InNbO4 (indium niobate) (space group P2/c) by r2SCAN -> relative In-s weight at the conduction band edge 25.1 %